First-principles data

With r2SCAN meta-GGA, we obtain for Sc5Au4In (P4/mmm) an EFG V_zz (In) of -6.21 ×10²¹ V/m², an EFG asymmetry (In) of 0.00, an abs(C_Q) for In of 116 MHz and a highest NQR transition frequency for In of 19.3 MHz. Calculations on Ba2MgPt (P3m1) with r2SCAN+rVV10 yield a barium 5p occupation number per atom of 6.0, a barycentre of the filled part of the Ba 5p band referenced to the Fermi energy of -14.30 eV, a platinum 5d occupation number per atom of 9.5 and a barycentre of the filled part of the Pt 5d band referenced to the Fermi energy of -3.02 eV. Calculations on WCr2PtC (P4/mmm) with HISS yield a total magnetic moment per atom of 0.00 μB per atom. Calculations on the gallium antimonide/InSb0.4375P0.5625 interface, (001) orientation, at the in-plane lattice constant of GaSb with HSE06 + SOC yield a CBM of InSb0.4375P0.5625 relative to GaSb of -0.413 eV, a VBM of GaSb relative to InSb0.4375P0.5625 of 0.337 eV, a theoretical E_g(GaSb) of 0.589 eV and a theoretical E_g(InSb0.4375P0.5625) of 0.513 eV. With r2SCAN meta-GGA, we obtain for PdRuF6 (R-3) a vibrational free energy at 50 K of 53 meV per atom, a vibrational free energy at 100 K of 51 meV per atom, a vibrational free energy at 200 K of 38 meV per atom, a vibrational free energy at 298 K of 17 meV per atom, a vibrational free energy at 600 K of -86 meV per atom and a vibrational free energy at 1000 K of -280 meV per atom. Calculations on Ir3Ga2Al (P4/mmm) ((001)-plane biaxial strain: +1.5%, cell clamped out of plane) with r2SCAN meta-GGA yield a lowest optical phonon frequency at Γ (imaginary shown as negative) of 62.64 1/cm. Calculations on MoSn16Ge15Si31As (P1) with r2SCAN meta-GGA yield a theoretical bandgap of 0.41 eV. With r2SCAN meta-GGA, we obtain for Y2Cu3Zn4 (Fmmm) an EFG V_zz (Y) of -1.67 ×10²¹ V/m², an EFG asymmetry (Y) of 0.07, an EFG V_zz (Zn) of -3.72 ×10²¹ V/m², an EFG asymmetry (Zn) of 0.39, an abs(C_Q) for Zn of 11.0 MHz and a highest NQR transition frequency for Zn of 3.20 MHz.